Simulation summary

[vdW-DF3-opt2] brannerite-type magnesium metavanadate: unit cell volume (18 atoms) = 199.8 Å³
[DFT-r2SCAN] Ga₅InN₆ [P2/m, monoclinic]: unit cell volume (12 atoms) = 119.9 Å³
[PET-MAD-S 1.6 (machine-learned potential)] RbTlAu₂I₄ [I222, orthorhombic]: unit cell volume = 639.7 Å³, number of formula units Z = 2
[PET-OMat-S (machine-learned potential)] Ru₂Co₂Cu₃Al₇ [P4mm, tetragonal]: volume of the unit cell (14 atoms) = 180.7 Å³